| Formula | Space group | Method | Unscreened plasma energy of free electrons [eV] | Least unscreened plasma energy over polarisations [eV] | Lowest plasmon [eV] | Plasmonic quality −ε1/ε2 at 633 nm | Sunlight absorbed by an opaque piece [%] | Daylight through a 10 nm film [%] |
|---|---|---|---|---|---|---|---|---|
| SrNi3Zn9 | C2/m | r2SCAN meta-GGA | 4.58 | 4.16 | 12.39 | 0.26 | 32 | 22 |